DFT results

Within DFT (PBEsol), cristobalite-like boron phosphate is found to have an elastic stiffness coefficient c33 of 160.1 GPa, an elastic stiffness coefficient c44 of 62.09 GPa, a polycrystalline Poisson's ratio ν (Hill average) of 0.110, a longitudinal wave velocity of the polycrystalline aggregate of 7.041 km s⁻¹, a transverse elastic wave velocity in the polycrystal of 4.660 km s⁻¹ and a Debye temperature from elastic wave velocities of 689.9 K. Within DFT (PBEsol), HfVMoC2 (space group R3m) is found to have an elastic stiffness coefficient c33 of 454.7 GPa, an elastic stiffness coefficient c44 of 119.3 GPa, a Drude ħω_p (rms average over x, y and z) of 3.849 eV, an in-plane Drude plasma frequency of 3.915 eV, a ħω_p,c of 3.712 eV and a direction-averaged ρλ of 16.89 10⁻¹⁶ Ω m². LaI3 (space group P63/m) was studied in DFT (PBE), where its elastic stiffness coefficient c33 equals 40.24 GPa, its elastic stiffness coefficient c44 equals 17.75 GPa, its polycrystalline Poisson's ratio ν (Hill average) equals 0.281, its longitudinal wave velocity of the polycrystalline aggregate equals 2.119 km s⁻¹, its transverse elastic wave velocity in the polycrystal equals 1.170 km s⁻¹ and its Debye temperature from elastic wave velocities equals 112.2 K. Within DFT (PBEsol), WVGe2Si2 (space group P4/mmm) is found to have an elastic stiffness coefficient c33 of 407.1 GPa, an elastic stiffness coefficient c44 of 185.3 GPa, a Drude ħω_p (rms average over x, y and z) of 3.287 eV, an in-plane Drude plasma frequency of 3.780 eV, a ħω_p,c of 1.958 eV and a direction-averaged ρλ of 21.33 10⁻¹⁶ Ω m². Within DFT (PBEsol), Ge2C (space group I41/amd) is found to have an elastic stiffness coefficient c33 of 191.2 GPa, an elastic stiffness coefficient c44 of 94.62 GPa, a polycrystalline Poisson's ratio ν (Hill average) of 0.308 and an empirically estimated Vickers hardness of 7.867 GPa. Within DFT (PBEsol), V2WCN2 (space group P3m1) is found to have an elastic stiffness coefficient c33 of 909.2 GPa, an elastic stiffness coefficient c44 of 270.4 GPa, a Drude ħω_p (rms average over x, y and z) of 2.072 eV, an in-plane Drude plasma frequency of 2.365 eV, a ħω_p,c of 1.300 eV and a direction-averaged ρλ of 28.97 10⁻¹⁶ Ω m². GaBAs2 (space group P-4m2) (biaxially strained by -1.2% in the (001) plane) was studied in DFT (PBEsol), where its elastic stiffness coefficient c33 equals 194.5 GPa, its elastic stiffness coefficient c44 equals 80.85 GPa, its E_strain equals 3.366 meV/atom, its ⟨σ_∥⟩ (tension positive) equals -2.316 GPa, its polycrystalline Poisson's ratio ν (Hill average) equals 0.230 and its longitudinal wave velocity of the polycrystalline aggregate equals 5.976 km s⁻¹. SiC (space group P-6m2) (-1.5% biaxial strain in the (0001) plane) was studied in rev-vdW-DF2, where its elastic stiffness coefficient c33 equals 33.15 GPa, its elastic stiffness coefficient c44 equals 7.57 GPa, its E_strain equals 14.13 meV/atom, its ⟨σ_∥⟩ (tension positive) equals -11.14 GPa and its polycrystalline Poisson's ratio ν (Hill average) equals 0.271. Experiment gives unstrained SiC (α, P63mc) a Poisson's ratio of 0.16 (ceramic, 1% voids, 3.177 g/cm3). Within DFT (PBEsol), ordered In0.5Al0.5P (space group P-4m2) is found to have an elastic stiffness coefficient c33 of 107.5 GPa, an elastic stiffness coefficient c44 of 49.83 GPa, a polycrystalline Poisson's ratio ν (Hill average) of 0.287, an empirically estimated Vickers hardness of 5.755 GPa, a longitudinal wave velocity of the polycrystalline aggregate of 5.848 km s⁻¹ and a transverse elastic wave velocity in the polycrystal of 3.199 km s⁻¹. ferroelectric LiNbO3 (space group R3c) (at 16 GPa) was studied in DFT (PBEsol), where its elastic stiffness coefficient c33 equals 293.4 GPa, its elastic stiffness coefficient c44 equals 87.11 GPa, its polycrystalline Poisson's ratio ν (Hill average) equals 0.300, its longitudinal wave velocity of the polycrystalline aggregate equals 7.450 km s⁻¹, its transverse elastic wave velocity in the polycrystal equals 3.981 km s⁻¹ and its Debye temperature from elastic wave velocities equals 626.7 K. In experiments on LiNbO3 (R3c) at ambient pressure, the Poisson's ratio is 0.25, the longitudinal speed of sound is 7.4 km/s and the Debye temperature is 571 K (from elastic constants, niobium-rich crystal). In experiments on LiNbO3 (trigonal, R3c) at ambient pressure, the C33 is 243 GPa (single crystal, 298 K, adiabatic), the C44 is 60.1 GPa (single crystal, 293 K, ultrasonic) and the transverse speed of sound is 3.777 km/s (single crystal, 293 K, Hill average of single-crystal constants, adiabatic, resonance). AlHfCN (space group R3m) was studied in DFT (PBEsol), where its elastic stiffness coefficient c33 equals 476.0 GPa, its elastic stiffness coefficient c44 equals 79.89 GPa, its polycrystalline Poisson's ratio ν (Hill average) equals 0.294, its longitudinal wave velocity of the polycrystalline aggregate equals 6.453 km s⁻¹, its transverse elastic wave velocity in the polycrystal equals 3.486 km s⁻¹ and its Debye temperature from elastic wave velocities equals 526.9 K. AgSn3 (space group P-6m2) was studied in DFT (PBEsol), where its elastic stiffness coefficient c33 equals 102.2 GPa, its elastic stiffness coefficient c44 equals 9.70 GPa, its Drude ħω_p (rms average over x, y and z) equals 7.736 eV, its in-plane Drude plasma frequency equals 8.330 eV, its ħω_p,c equals 6.385 eV and its direction-averaged ρλ equals 9.597 10⁻¹⁶ Ω m².